First-principles data

Task: estimate the r2SCAN result for S substituting for P (4-fold site) in WP2 in Cmc21 (1 in 24).
Answer: energy of substitution 0.32 eV

Q: What does PET-OMat-S (machine-learned potential) give for a Ga(Ge) center in tantalum digermanide in P3_212 (1 out of 18)?
A: The energy of substitution is -0.01 eV.

Q: What does PBEsol give for an Ag(Ca) center in CaMgSc4O8 in R3m (1 out of 4)?
A: The energy of substitution is 6.54 eV.

Q: What does HSE06 give for a Cd(Ga) center in HfZn3Ga3 in R-3m (1 out of 12)?
A: The energy of substitution is 0.84 eV.